BiFeSbO6 in P312
functional: r²SCAN+U
ρ: 7.10 g/cm³

K2AgAsSeS3 in Cm
functional: DFT-PBEsol
ρ: 3.430 g/cm³
mean nearest-neighbour (NN) spacing: 2.479 Å
lattice constant a: 7.935 Å
b-axis lattice constant: 7.935 Å
lattice parameter c: 7.000 Å
angle β between the conventional lattice vectors a and c: 106.7 deg

Pd2SnRuTe6 in Pnma
functional: r²SCAN+rVV10
ρ: 8.10 g/cm³
E_hull (compound itself excluded from the hull): 53 meV atom⁻¹
cohesive energy per atom: 3.73 eV per atom
electronic DOS g(E_F): 0.32 per eV per atom

Sn2In2Te5 in Cm
functional: DFT-r2SCAN
ρ: 6.249 g/cm³
mean nearest-neighbour (NN) spacing: 2.955 Å
lattice constant a: 13.68 Å
b-axis lattice constant: 6.262 Å
lattice parameter c: 9.628 Å
angle β between the conventional lattice vectors a and c: 134.6 deg

Mn2Co in I4/mmm
functional: DFT-r2SCAN
ρ: 7.45 g/cm³
cohesive energy per atom: 3.96 eV per atom
electronic DOS g(E_F): 0.151 per eV per atom

NiBeP in F-43m
functional: DFT-r2SCAN
ρ: 4.87 g/cm³
cohesive energy per atom: 4.39 eV per atom
electronic DOS g(E_F): 0.323 per eV per atom

amorphous Hf48La29Al23 oxide
functional: r²SCAN+rVV10
remark: a learned potential made the glass
mass density: 7.232 g/cm³
E: 119.778 GPa
mean cationic coordination number ⟨CN⟩: 6.106
avg. bond length: 2.188 Å
ΔE_f: -3.647 eV per atom

Co5Ge in P-3m1
functional: DFT-r2SCAN
ρ: 8.96 g/cm³
cohesive energy per atom: 4.58 eV per atom
electronic DOS g(E_F): 0.80 per eV per atom

NiSi2S5 in C2/m
functional: r²SCAN+rVV10
ρ: 2.76 g/cm³
E_hull (compound itself excluded from the hull): 58 meV atom⁻¹
cohesive energy per atom: 4.38 eV per atom

RaGeS3 in P21/c
functional: r²SCAN+rVV10
ρ: 4.76 g/cm³
E_hull (compound itself excluded from the hull): -8 meV atom⁻¹
cohesive energy per atom: 4.31 eV per atom

Ba2AgAu6 in C2/m
functional: DFT-r2SCAN
ρ: 11.59 g/cm³
E_hull (compound itself excluded from the hull): 24 meV atom⁻¹
cohesive energy per atom: 3.61 eV per atom
electronic DOS g(E_F): 0.31 per eV per atom

CsSc2W6Si6N18 in Amm2
functional: DFT-r2SCAN
ρ: 7.01 g/cm³
cohesive energy per atom: 6.31 eV per atom
electronic DOS g(E_F): 0.15 per eV per atom

Mn2Co3Ge in Cmmm
functional: DFT-r2SCAN
ρ: 8.55 g/cm³
E_hull (compound itself excluded from the hull): 59 meV atom⁻¹
cohesive energy per atom: 4.27 eV per atom
electronic DOS g(E_F): 0.52 per eV per atom

Sn4CdSe2Te3 in R3m
functional: DFT-HSE06
ρ: 6.339 g/cm³
mean nearest-neighbour (NN) spacing: 2.968 Å
lattice constant a: 4.355 Å
lattice parameter c: 53.97 Å
average distance from the Sn site to its 6 nearest neighbors: 3.123 Å

TaVC2 in R-3m
functional: DFT-r2SCAN
ρ: 10.49 g/cm³
E_hull (compound itself excluded from the hull): 62 meV atom⁻¹
electronic DOS g(E_F): 0.35 per eV per atom

SnGe7 in P-43m
functional: DFT-r2SCAN
ρ: 5.34 g/cm³
E_hull (compound itself excluded from the hull): 31 meV atom⁻¹
cohesive energy per atom: 3.76 eV per atom
electronic DOS g(E_F): 0.01 per eV per atom

Tl2CuMgScTe4 in R3m
functional: DFT-r2SCAN
ρ: 6.26 g/cm³
E_hull (compound itself excluded from the hull): 34 meV atom⁻¹
cohesive energy per atom: 3.30 eV per atom

Ho4CdS2 in Cmcm
functional: DFT-r2SCAN
ρ: 8.17 g/cm³
E_hull (compound itself excluded from the hull): 0 meV atom⁻¹
electronic DOS g(E_F): 0.64 per eV per atom

RbBaHgSb in F-43m
functional: DFT-r2SCAN
ρ: 5.982 g/cm³
mean nearest-neighbour (NN) spacing: 3.663 Å
lattice constant a: 8.459 Å
average distance from the Rb site to its 8 nearest neighbors: 3.663 Å

BiAlTeO6 in P-31c
functional: DFT-r2SCAN
ρ: 6.81 g/cm³
E_hull (compound itself excluded from the hull): -12 meV atom⁻¹
cohesive energy per atom: 4.63 eV per atom

AlI3 in P21/c
functional: r²SCAN+rVV10
ρ: 4.14 g/cm³
E_hull (compound itself excluded from the hull): -203 meV atom⁻¹
cohesive energy per atom: 2.76 eV per atom
experiment: density 3.98 g/cm³ (288 to 298 K), cohesive energy 209 kcal/mol (298 K)

Pd2Cl5F3 in Cm
functional: DFT-r2SCAN
ρ: 3.849 g/cm³
mean nearest-neighbour (NN) spacing: 2.115 Å
lattice constant a: 9.582 Å
b-axis lattice constant: 7.722 Å
lattice parameter c: 7.011 Å
angle β between the conventional lattice vectors a and c: 132.0 deg

Ba2NdMoO6 in C2/m
functional: r²SCAN+U
ρ: 6.48 g/cm³

CaYFe2Ge2Si2 in Amm2
functional: DFT-r2SCAN
ρ: 5.20 g/cm³
cohesive energy per atom: 4.56 eV per atom
electronic DOS g(E_F): 0.459 per eV per atom